## LiBF4 [Pnma, orthorhombic]
r²SCAN results
cell volume (24 atoms): 249.6 Å³

## Lu3B16 [Amm2, orthorhombic]
r²SCAN results
cell volume: 388.4 Å³
number of atoms in the cell: 38

## MgIn2GeO6 [R3, rhombohedral]
SevenNet-0+D3(BJ) (machine-learned potential) results
cell volume (hexagonal axes): 337.7 Å³
number of formula units Z: 3

## ScGaN2 [C2/m, monoclinic]
r²SCAN results
cell volume (16 atoms): 167.3 Å³

## CuVMoO6 [Cm, monoclinic]
r²SCAN+rVV10 results
cell volume (18 atoms): 202.3 Å³

## IrPd3As8 [R-3]
r²SCAN results
cell volume (hexagonal axes, Z = 3): 651.8 Å³
volume per atom: 18.11 Å³

## CaCm(PO4)2 [P-1, triclinic]
r²SCAN results
cell volume (24 atoms): 284.4 Å³

## BaPt2BiSb [P21/m, monoclinic]
PBEsol results
cell volume (Z = 2): 245.7 Å³
volume per atom: 24.57 Å³

## HfScNb2 [Cmm2, orthorhombic]
HSE06 results
cell volume (8 atoms): 165.2 Å³

## Nb6CdIn [Pm-3]
PBEsol results
cell volume: 144.4 Å³
number of atoms in the cell: 8

## GeBiSbTe4 [I-4m2, tetragonal]
PET-OMat-S (machine-learned potential) results
cell volume (Z = 2): 464.4 Å³

## NbRh2Zn [I4/mmm, tetragonal]
PET-OMat-S (machine-learned potential) results
cell volume: 119.7 Å³
number of atoms in the cell: 8